DFT results

| Formula | Space group | System | Functional | Remark | Energy of defect formation with the Fermi level at the gap centre [eV] |
|---|---|---|---|---|---|
| Ba3SnP3 | P21/c | Sn vacancy, in the growth that favours it most | r²SCAN+rVV10 with HSE06 band edges | further charges may be stable | 1.86 |
| Ge2 N6 Sr5 | #15 | point defect La$_\text{Sr}$, 8f (0.16, 0.41, 0.72), at equilibrium with the competing phases the host would decompose into | r²SCAN with HSE06 band edges | - | -0.02 |
| Cd2 Se3 Zn1 | #44 | point defect Se$_\text{Zn}$, under the most favorable growth conditions for the defect | r²SCAN+rVV10 with HSE06 band edges | further charges may be stable | 1.70 |
| Zn2GaO2N | Cmc21 | Ni on Zn's site, in equilibrium with the phases into which the crystal would decompose | r²SCAN with HSE06 band edges | further charges may be stable | 2.74 |
| Ge1 Pt1 Se1 | #29 | point defect O$_\text{Se}$, under the most favorable growth conditions for the defect | r²SCAN with HSE06 band edges | - | 1.56 |
| hafnium silicate | #141 | point defect As$_\text{i}$, under the most favorable growth conditions for the defect | r²SCAN with HSE06 band edges | further charges may be stable | 8.41 |
| B1 F2 K1 O1 | #14 | point defect Si$_\text{B}$, site 4e, (x, y, z) = (0.35, 0.23, 0.87), μ limit with the lowest defect E$_{form}$ | r²SCAN with HSE06 band edges | - | 0.79 |
| fibrous red phosphorus | - | point defect Si$_\text{P}$, 2i site at (0.08, 0.42, 0.07), under the growth conditions most favorable for the defect | r²SCAN+rVV10 with HSE06 band edges | - | 1.25 |
| zinc-blende GaAs | F-43m | interstitial Ti, in the growth that favours it most | r²SCAN with HSE06 band edges | further charges may be stable | 2.81 |
| praseodymium oxytelluride | #139 | point defect V$_\text{Pr}$, under the most favorable growth conditions for the defect | r²SCAN with HSE06 band edges | further charges may be stable | 1.48 |
| antimony trisulfide | #2 | point defect S$_\text{Sb}$, 2i site at (0.06, 0.14, 0.15), under the growth conditions most favorable for the defect | r²SCAN+rVV10 with HSE06 band edges | further charges may be stable | 1.54 |
| Bi1 Br1 O2 Sr1 | #63 | point defect Se$_\text{Br}$, under the most favorable growth conditions for the defect | r²SCAN with HSE06 band edges | - | 0.02 |
| Ge3SiO8 | P3221 | F on O's site, site 6c at 0.19 0.55 0.92, in the growth that favours it most | r²SCAN with HSE06 band edges | - | 0.47 |
| anti-bixbyite magnesium phosphide | - | point defect S$_\text{P}$, 24d site (0.27, 0, 0.25), growth conditions most favorable to the defect | r²SCAN with HSE06 band edges | - | -0.16 |
| ordered Cd$_{0.5}$Zn$_{0.5}$Se | #160 | point defect Se$_\text{Cd}$, under the most favorable growth conditions for the defect | r²SCAN+rVV10 with HSE06 band edges | further charges may be stable | 1.51 |
| Ba3 Cs2 Cu2 S10 Sb2 | #12 | point defect V$_\text{Cu}$, under the most favorable growth conditions for the defect | r²SCAN+rVV10 with HSE06 band edges | further charges may be stable; From another starting structure this defect rearranged the whole cell, so a lower form exists, its energies are upper limits, and its levels may be wrong | -0.24 |